Calculated properties

r2SCAN gives the (111) surface of Ru2FeSi (Fm-3m) (ending in Si over Ru) a vacuum work function of 5.21 eV.

r2SCAN gives a (011) slab of LiNb₁₀O₁₈ (P2₁/c) (outermost layer half a layer of Li₂O₂, subsurface NbO₄) a vacuum work function of 3.96 eV.